First-principles data

Q: What does r2SCAN, harmonic give for SrZnPH [P4/nmm]?
A: The ratio of the lowest phonon gap's upper edge to its lower (1 if there is no gap) by r2SCAN is 1.26, the top of the phonon spectrum by r2SCAN is 1064 cm⁻¹, the lowest optical phonon at Γ (negative if imaginary) by r2SCAN is 82 cm⁻¹, the mean frequency of Sr's vibrations by r2SCAN is 116 cm⁻¹, the root-mean-square displacement of Sr along one axis at 298 K by r2SCAN is 0.095 Å and the root-mean-square displacement of Sr along one axis at 0 K by r2SCAN is 0.0431 Å.

Task: estimate the PBEsol+DMFT at 600 K with a fixed double counting, paramagnetic result for molybdenum iron boride [P4/mbm] (double counting: fixed, kelvin: 600).
Answer: paramagnet's gap by DMFT 0.0 eV, paramagnet's largest lasting local moment along one axis by DMFT 1.6 μB and largest instantaneous local moment along one axis by DMFT 2.22 μB

Task: estimate the DFT (r2SCAN) result for ScAlSi$_2$O$_7$ [C2].
Answer: density 3.48 g/cm³, energy above competing phases 34 meV/atom and cohesive energy 6.61 eV/atom

Task: estimate the r2SCAN+rVV10 result for KNa2BiF6 [Pmn21].
Answer: density 5.04 g/cm³, energy above competing phases 42 meV/atom and cohesive energy 3.96 eV/atom

Q: What does r2SCAN+rVV10 give for gasparite-(La) (lanthanum arsenate)?
A: The net moment is 0.00 μB per atom.

Q: What does r2SCAN, from the Fermi surface give for Zr2TiTe [I-4]?
A: The mean plasma frequency is 1.44 eV.

Q: What does hybrid DFT (HSE06) give for Lu$_2$Hf$_5$O$_{13}$ [C2]?
A: The calculated least direct gap is 5.83 eV, the density is 10.17 g/cm³ and the energy above competing phases is 51 meV/atom.

Q: What does PET-OMat-S (machine-learned potential) give for ZnIn$_2$ [Fm$\bar{3}$m]?
A: The lowest optical phonon at the zone centre (negative if imaginary) is 93.91 cm⁻¹.